Simulation summary

r²SCAN+D3(BJ)-ATM run on monoclinic Sr4Zn2SbAsBi2 (space group Cm, #8) finished: cell volume = 637.3 Å³, number of atoms in the cell = 20
PBEsol+D3 run on tetragonal lithium magnesium zinc arsenide (Li2MgZnAs2) (space group P-4m2, #115) finished: cell volume = 107.9 Å³, number of formula units Z = 1
MACE-MPA-0+D3(BJ) (machine-learned potential) run on orthorhombic lutetium sulfide (Lu2S3) (space group Pnma, #62) finished: unit cell volume = 392.9 Å³, number of formula units Z = 4
PBE+D3(BJ) run on HfTaSe4 (space group P2/m) finished: unit cell volume (Z = 1) = 134.3 Å³
DFT (r2SCAN) run on orthorhombic sodium silver molybdenum oxide (NaAgMoO4) (space group Imma, #74) finished: unit cell volume (Z = 4) = 387.8 Å³
r²SCAN+rVV10 run on monoclinic manganese titanium sulfide (MnTiS4) (space group C2/m, #12) finished: cell volume V = 224.9 Å³, number of atoms in the cell = 12
DFT (r2SCAN) run on W5Si3-type V5Si3 finished: conventional cell volume = 410.9 Å³, number of atoms in the cell = 32
DFT (PBE) run on MgZn2-type KAu2 finished: conventional cell volume (12 atoms) = 285.9 Å³
DFT (r2SCAN) run on hexagonal calcium copper arsenide (CaCuAs) (space group P63/mmc, #194) finished: conventional cell volume = 119.0 Å³, number of formula units Z = 2
hybrid DFT (HSE06) run on KSc2NbO6 (space group C2/m) finished: cell volume V (40 atoms) = 503.1 Å³
DFT (r2SCAN) run on monoclinic zirconium iron hydride (Zr3Fe2H9) (space group P2/m, #10) finished: volume of the conventional unit cell (14 atoms) = 114.2 Å³
optB86b-vdW run on alpha-BaZn2As2 finished: unit cell volume = 460.2 Å³, number of atoms in the cell = 20